First-principles data

Calculations on HfNb [Fd3̄m] with PBEsol+DMFT yield an electronic heat capacity coefficient γ of 9.014 mJ/(mol K²).
With PBEsol+DMFT, we obtain for IrNbNiPt [Pmmm] an electronic heat capacity coefficient γ of 3.520 mJ/(mol K²).
Calculations on a (101̄1) slab of mu-Fe₆Ta₇ (4.2 Å film) with PBEsol+DMFT yield an electronic heat capacity coefficient γ of 107.82 mJ/(mol K²).
With PBEsol+DMFT, we obtain for Mg₃N₆Nb₂Ta [C2/m] an electronic heat capacity coefficient γ of 9.24 mJ/(mol K²).
With PBEsol+DMFT, we obtain for MoNbS₆V [Cm] (+2% biaxial strain in the (001) plane) an electronic heat capacity coefficient γ of 14.598 mJ/(mol K²).
Calculations on AuNbZr₂ [P4/mmm] with PBEsol+DMFT yield an electronic heat capacity coefficient γ of 10.148 mJ/(mol K²).
Calculations on Ti2VSSe5 [P3m1] (+3% shear strain between [11-20] and [1-100]) with PBEsol+DMFT yield an electronic heat capacity coefficient γ of 26.262 mJ/(mol K²).
Calculations on Mg₂MnZr₂ [I4/mmm] (-3% uniaxial strain along [110], other dimensions held) with PBEsol+DMFT yield an electronic heat capacity coefficient γ of 10.095 mJ/(mol K²).
Calculations on CoInRe [I4mm] (on the lattice of MnCoIn) with PBEsol+DMFT yield an electronic heat capacity coefficient γ of 10.599 mJ/(mol K²).
Calculations on Co₂In₂Sr [I4/mmm] (on the lattice of SrIr2In2) with PBEsol+DMFT yield an electronic heat capacity coefficient γ of 21.980 mJ/(mol K²).
With PBEsol+DMFT, we obtain for ordered MnSi₀.₅Ge₀.₅ [P2₁] an electronic heat capacity coefficient γ of 13.602 mJ/(mol K²).
Calculations on SnTeTi [P4/nmm] with PBEsol+DMFT yield an electronic heat capacity coefficient γ of 2.841 mJ/(mol K²).
With PBEsol+DMFT, we obtain for Ta2Nb2CN [P3m1] an electronic heat capacity coefficient γ of 6.564 mJ/(mol K²).
Calculations on Au₃CuNi₈ [P6̄m2] (at 6 GPa) with PBEsol+DMFT yield an electronic heat capacity coefficient γ of 126.2 mJ/(mol K²).
Calculations on Ca3Ni2O6 [I4/mmm] with PBEsol+DMFT yield an electronic heat capacity coefficient γ of 66.81 mJ/(mol K²).
Calculations on B₄Co₃Ir₃Sc₂ [P6/mmm] with PBEsol+DMFT yield an electronic heat capacity coefficient γ of 28.62 mJ/(mol K²).